Simulation summary

Ir2TiCaSi (space group I-4m2) by DFT-r2SCAN -> imaginary part of the interband dielectric function at 3 eV 19, imaginary part of the interband dielectric function at 5 eV 9.4
Ba2Pd6BiAs (space group R-3m) by DFT-r2SCAN -> imaginary part of the interband dielectric function at 3 eV 7.9, imaginary part of the interband dielectric function at 5 eV 5.2
WTe2 (space group C2/m) by r2SCAN+rVV10 -> imaginary part of the interband dielectric function at 0.5 eV 13, imaginary part of the interband dielectric function at 0.75 eV 11, imaginary part of the interband dielectric function at 1 eV 10, imaginary part of the interband dielectric function at 1.25 eV 9.3, imaginary part of the interband dielectric function at 1.5 eV 9.3, imaginary part of the interband dielectric function at 2 eV 6.8
Sn4Al2Y3 (space group C2/m) by DFT-r2SCAN -> imaginary part of the interband dielectric function at 0.5 eV 43, imaginary part of the interband dielectric function at 0.75 eV 30, imaginary part of the interband dielectric function at 1 eV 24, imaginary part of the interband dielectric function at 1.25 eV 25, imaginary part of the interband dielectric function at 1.5 eV 25, imaginary part of the interband dielectric function at 2 eV 24
Y3Pd2Zn9 (space group Immm) by DFT-r2SCAN -> imaginary part of the interband dielectric function at 0.5 eV 97, imaginary part of the interband dielectric function at 0.75 eV 62, imaginary part of the interband dielectric function at 1 eV 48, imaginary part of the interband dielectric function at 1.25 eV 37, imaginary part of the interband dielectric function at 1.5 eV 27, imaginary part of the interband dielectric function at 2 eV 15
Pd5Mg2As (space group Pbam) by DFT-r2SCAN -> imaginary part of the interband dielectric function at 0.5 eV 54, imaginary part of the interband dielectric function at 0.75 eV 56, imaginary part of the interband dielectric function at 1 eV 41, imaginary part of the interband dielectric function at 1.25 eV 31, imaginary part of the interband dielectric function at 1.5 eV 30, imaginary part of the interband dielectric function at 2 eV 21
TaPt5Zn4 (space group P4/mmm) by DFT-r2SCAN -> imaginary part of the interband dielectric function at 0.5 eV 57, imaginary part of the interband dielectric function at 0.75 eV 40, imaginary part of the interband dielectric function at 1 eV 39, imaginary part of the interband dielectric function at 1.25 eV 36, imaginary part of the interband dielectric function at 1.5 eV 23, imaginary part of the interband dielectric function at 2 eV 18
Bi5S7 (space group C2/m) by r2SCAN+rVV10 -> imaginary part of the interband dielectric function at 3 eV 23, imaginary part of the interband dielectric function at 5 eV 8.0